formula; space group; case; method; remark; result
theta-alumina; -; nearest-neighbor Hf_Al–Vac_Al pair; PBE0; -; "complex binding energy (isolated defects minus complex) for Hf_Al (q = +1) + Vac_Al (q = 0) -> (Hf_Al–Vac_Al) (q = +1) 0.38 eV; complex binding energy (isolated defects minus complex) for Hf_Al (q = +1) + Vac_Al (q = -1) -> (Hf_Al–Vac_Al) (q = 0) 0.63 eV; complex binding energy (isolated defects minus complex) for Hf_Al (q = +1) + Vac_Al (q = -2) -> (Hf_Al–Vac_Al) (q = -1) 1.19 eV"
zincblende zinc selenide; No. 216; nearest-neighbor Cl_Se–H_i pair; DFT-HSE06; Cl_Se–H_i(+2) is lower with its parts further apart; complex binding energy (isolated defects minus complex) for Fermi level at the valence band maximum -0.45 eV